Calculated properties

At the r²SCAN level, CP2Sc4 (Pbam, No. 55) shows a surface energy γ of the lowest-energy face in its most stable termination of 1.08 J/m^2 and a work function Φ for the most stable facet and termination of 3.42 eV.
At the r²SCAN+rVV10 level, ScTe (P63/mmc) shows a surface energy γ of the lowest-energy face in its most stable termination of 0.61 J/m^2 and a work function Φ for the most stable facet and termination of 4.24 eV.